## ZrTiSn (I4/mmm)
PET-OMat-S (machine-learned potential) results
unit-cell volume (12 atoms): 252.9 Å³

## ordered VSe0.25S0.75 (Pm)
PET-OMat-S (machine-learned potential) results
unit cell volume (8 atoms): 113.4 Å³
volume per atom: 14.18 Å³

## Na5SrSnSb (R3m)
r2SCAN results
unit cell volume (hexagonal axes, Z = 3): 693.6 Å³

## TiNbCN (P4/mmm)
BEEF-vdW results
conventional cell volume: 42.12 Å³
number of formula units Z: 1

## ordered Sr0.5Ca1.5Ge (Pmc21)
r2SCAN+D3(BJ)-ATM results
unit cell volume (12 atoms): 344.4 Å³

## Lu4AlGa3O12 (R3)
PBE results
unit cell volume (hexagonal axes): 701.3 Å³
number of formula units Z: 3

## Cd4SnSTe2Se2 (C2/m)
r2SCAN results
cell volume V: 507.9 Å³
number of formula units Z: 2

## Li2ScIn2 (R-3m)
r2SCAN results
conventional cell volume (hexagonal axes, 15 atoms): 318.6 Å³

## BaHoFe2O5 (Pmma)
r2SCAN+U results
cell volume V: 232.9 Å³
number of formula units Z: 2
volume per atom: 12.94 Å³

## In6PAs5 (P3m1)
r2SCAN results
volume of the unit cell: 336.2 Å³
number of atoms in the cell: 12
volume per atom: 28.02 Å³

## SrPtSn2Ge (I4mm)
r2SCAN results
cell volume V: 241.9 Å³
number of atoms in the cell: 10
volume per atom: 24.19 Å³

## AgHg4Se5 (R3m)
r2SCAN results
unit cell volume (hexagonal axes, Z = 3): 861.6 Å³
volume per atom: 28.72 Å³

## Rb2V2O5F2 (C2/c)
PBE+U results
cell volume V (44 atoms): 884.8 Å³
volume per atom: 20.11 Å³

## bulk Janus 3R-MoSSe
PBE+D3(BJ) results
unit cell volume (hexagonal axes): 164.9 Å³
number of atoms in the cell: 9

## Ni4AgCuSn2 (R-3m)
PET-OMat-S (machine-learned potential) results
unit-cell volume (hexagonal axes, 24 atoms): 336.6 Å³
volume per atom: 14.02 Å³

## Sc2ZrPdCu2Al3 (Amm2)
PET-OMat-S (machine-learned potential) results
unit-cell volume: 309.6 Å³
number of atoms in the cell: 18

## rock-salt LaS (Fm-3m)
PBE results
volume of the unit cell: 204.9 Å³
number of atoms in the cell: 8
volume per atom: 25.61 Å³

## V5RuGa2 (P-4m2)
BEEF-vdW results
cell volume (8 atoms): 109.0 Å³

## WMo4 (Fmmm)
EAM (force field) results
conventional cell volume (20 atoms): 314.2 Å³

## Y2Pt4AuGa3 (P-4m2)
r2SCAN results
volume of the unit cell (10 atoms): 186.4 Å³

## Ir4Ni (C2/m)
PBEsol results
cell volume (10 atoms): 134.3 Å³

## HfZr (P-6m2)
PBE results
unit cell volume: 45.89 Å³
number of formula units Z: 1
volume per atom: 22.95 Å³

## Rh3PtB4 (C222)
PET-OMat-S (machine-learned potential) results
volume of the unit cell (Z = 2): 211.4 Å³

## Mg2Sn2AsP3 (C2)
HSE06+D3 results
unit-cell volume: 392.6 Å³
number of formula units Z: 2

## BaMg2Si2O7 (C2/c)
r2SCAN results
volume of the conventional unit cell: 1264 Å³
number of formula units Z: 8

## ordered W0.5Mo0.5S1.25Se0.75 (Cm)
PET-MAD-S 1.6+D3(BJ) (machine-learned potential) results
unit cell volume (24 atoms): 456.8 Å³

## Ti5Ge (Cmmm)
r2SCAN results
unit-cell volume (Z = 2): 198.7 Å³
volume per atom: 16.56 Å³

## C18H16O5 (Cc)
r2SCAN+rVV10 results
unit cell volume (Z = 4): 1429 Å³

## Ga4SiTe4 (I-4)
HSEsol results
unit cell volume (18 atoms): 504.7 Å³
volume per atom: 28.04 Å³

## SbAsO4 (Pnma)
HSE06 results
unit cell volume: 439.7 Å³
number of atoms in the cell: 24

## LaPtGaSi (Cmcm)
r2SCAN results
unit-cell volume: 328.6 Å³
number of atoms in the cell: 16

## GeSeS (P21/c)
r2SCAN results
unit cell volume: 329.9 Å³
number of formula units Z: 4